[HSE03] S8 V1 W3 [P6̄m2]: total magnetic moment per atom = 0.1 μB/atom
[MS-PBEl] Al1 N1 Sc3 [P6₃/mmc]: cell volume per atom = 18 Å3/atom
[DFT-r2SCAN] Ag3 Ge1 In1 O5 [P4/nmm]: density ρ = 7.19 g/cm³, energy above the lowest-energy combination of other phases = 204 meV/atom, E_coh per atom = 3.80 eV atom⁻¹, D(EF) = 0.18 per eV per atom
[DFT-r2SCAN] Ba8 In8 O19 [Cm] (remark: signs depend on the cell's orientation): piezoelectric stress coefficient e31 = 0.09 C m⁻², piezoelectric stress coefficient e32 = -0.44 C m⁻², piezoelectric stress coefficient e33 = -0.14 C m⁻², piezoelectric stress coefficient e35 = 0.18 C m⁻²
[DFT-r2SCAN] double perovskite Ba₂ScSbO₆: bulk-to-shear modulus ratio = 1.53, longitudinal elastic wave velocity (vl) = 6.70 km/s, vt = 3.96 km/s, average sound speed v_avg = 4.39 km/s, ΘD = 543 K, glass limit of κ_lat = 1.4 W/m-K
[DFT-r2SCAN] Al9 Co2 La1 [I4₁/amd], (110) face, no spin: WF = 3.9 eV
[DFT-r2SCAN] largely disordered Al3Cu on amorphous ZrO2 with 2 O/nm² between them (remark: a learned potential made the glass; this method failed its lab check): metal gate effective work function = 3.711 eV
[DFT-r2SCAN] Mg1 Ni1 Pt2 [I4/mmm]: total magnetic moment per atom = 0.3 μB/atom
[DFT-r2SCAN] Cu3 Ge1 O4 [Pmn2₁]: cell volume per atom = 12 Å3/atom
[DFT-r2SCAN] Sr3Ag3Ga [C2/m]: 4d-projected electron count per Ag site in the occupied bands = 9.9, occupied Ag 4d band center relative to the Fermi level = -5.03 eV, 4s-projected electron count per Ga site in the occupied bands = 1.6, occupied Ga 4s band center relative to the Fermi level = -6.03 eV, 4p-projected electron count per Ga site in the occupied bands = 2.9, occupied Ga 4p band center relative to the Fermi level = -1.86 eV
[DFT-PBEsol] Ba1 Ca2 Zn1 [P4/mmm]: lowest zone-center optical phonon frequency (negative if imaginary) = 40.64 cm-1
[DFT-r2SCAN] Hf5 N1 Sn3 [P6₃/mcm]: Im ε_inter at ħω = 0.5 eV = 37, Im ε_inter at ħω = 0.75 eV = 30, Im ε_inter at ħω = 1 eV = 21, Im ε_inter at ħω = 1.25 eV = 19, Im ε_inter at ħω = 1.5 eV = 18, Im ε_inter at ħω = 2 eV = 19
[DFT-r2SCAN] Ge8 Pd21 [I4₁/a], (110) face, top layer Pd, then Ge: WF = 4.5 eV
[DFT-HSE06] K1 Na1 Se3 V1 [C2/c]: calculated smallest direct gap = 1.43 eV
[DFT-HSE06] Ni3AuInBi [P-6m2]: calculated VBM–CBM gap = 0.0 eV
[r2SCAN+rVV10] Ba3 Sb3 Sr1 [P2₁3]: avg. Bader charge (Ba) = 1.25 e, avg. Bader charge (Sr) = 1.40 e, avg. Bader charge (Sb) = -1.72 e